Simulation summary

orthorhombic GaHgPt4Mn2 (#65) was studied in DFT-PBE, where its volume of the unit cell (Z = 2) equals 251.4 Å³.
cubic W2Nb (#227) was studied in r2SCAN-L, where its volume of the unit cell equals 422.4 Å³ and its number of atoms in the cell equals 24.
Within DFT-PBEsol, monoclinic TaSr2N3 (#15) is found to have a volume of the unit cell of 833.9 Å³ and a number of atoms in the cell of 48.
Within MACE-MPA-0 (machine-learned potential), Zn2Cd2O3S (P4/mmm) is found to have a volume of the unit cell (Z = 1) of 111.3 Å³ and a volume per atom of 13.92 Å³.
SrIn2O4 (P21/m) was studied in hybrid DFT (HSE06), where its volume of the unit cell equals 206.6 Å³ and its number of atoms in the cell equals 14.
Within DFT (r2SCAN), orthorhombic AgY3 (#71) is found to have a volume of the unit cell of 228.6 Å³ and a number of atoms in the cell of 8.
orthorhombic MoBr3 (#59) was studied in BEEF-vdW, where its volume of the unit cell equals 528.2 Å³ and its number of atoms in the cell equals 16.
Within DFT-PBEsol, tetragonal Ga2InPAs2 (#119) is found to have a volume of the unit cell (Z = 2) of 281.9 Å³.